First-principles data

Crystal	Space group	System	Theory	Remark	Result
orthorhombic Mg2GeSiN4	Pmn21, #31	aluminum-on-magnesium substitution, in the growth regime where the defect forms most readily	r2SCAN with HSE06 band edges	-	formation energy with Fermi level at valence band top (charge +1) -1.43 eV; formation energy with Fermi level at valence band top (charge -1) 5.78 eV
Y3CuSiS7	P63	Si vacancy	r2SCAN with HSE06 band edges	further charges may be stable	zero phonon line (hole capture at charge -4) 1.56 eV; relaxation energy (hole capture at charge -4) 0.19 eV; mean phonon energy (hole capture at charge -4) 20 meV; lower bound on the Huang Rhys factor (hole capture at charge -4) 9.4; classical barrier to nonradiative capture (hole capture at charge -4) 2.53 eV; emission peak if radiative (hole capture at charge -4) 1.37 eV
kyawthuite (bismuth antimonate)	C2/c, #15	antimony-site vacancy, in the growth regime where the defect forms most readily	r2SCAN with HSE06 band edges	-	formation energy with Fermi level at valence band top (charge +3) 3.16 eV; formation energy with Fermi level at valence band top (charge +2) 4.71 eV; formation energy with Fermi level at valence band top (charge 0) 8.06 eV; formation energy with Fermi level at valence band top (charge -2) 11.02 eV; formation energy with Fermi level at valence band top (charge -3) 13.11 eV; formation energy with Fermi level at valence band top (charge -5) 18.71 eV
rhombohedral K3LiPa3Se8	R-3m, #166	-	r2SCAN+rVV10	-	energy above hull 59 meV/atom; cohesive energy 4.68 eV/atom; density 5.20 g/cm³; formation energy with spin-orbit coupling -1.571 eV/atom
monoclinic Ba2LaTaO6	C2/m, #12	potassium-on-barium substitution	r2SCAN with HSE06 band edges	-	unpaired electrons (charge +1) 0.00; unpaired electrons (charge 0) 1; unpaired electrons (charge -1) 0.00
triclinic C10H8N4O2	P-1, #2	-	r2SCAN+rVV10	-	hole mass (at 23° from the normal to the ac plane) 4.9 m_e; hole mass (at 19° from [01−1]) 12 m_e; hole mass (at 8° from the normal to the bc plane) 30 m_e
triclinic Hf7ZrO16	P1, #1	-	r²SCAN	-	switching barrier upper bound 63.0 meV/atom; polar well depth upper bound 23.7 meV/atom; ideal switching field upper bound 71.5 MV/cm; non-polar reference's energy above the crystal 57.9 meV/atom
monoclinic RhAsP	P21/c, #14	-	r²SCAN	-	elastic constant (C46) -25.9 GPa